First-principles data

crystal; symmetry; method; result
ScHfTaO6; P321; r²SCAN; "conventional cell volume (27 atoms) 318.6 Å³; volume per atom 11.80 Å³"
RuTaTe4; P2/m, No. 10; DFT-LDA; conventional cell volume (6 atoms) 147.9 Å³
ScCu2Ag3; Imm2; GGA-PBEsol; conventional cell volume (Z = 2) 189.6 Å³
Bi2Sn2Te5; P-3m1; HSE06+D3; "conventional cell volume 282.8 Å³; number of atoms in the cell 9"